platinum selenide (PtSe) [No. 166]; r2SCAN+rVV10; R at λ = 450 nm: 61 %; R at λ = 550 nm: 57 %; R at λ = 633 nm: 49 %; R at λ = 650 nm: 48 %